Simulation summary

compound; symmetry; case; functional; average Si 2p3/2 screening shift [eV]
AlSi2C2N; #186; element: Si; r²SCAN; 0.94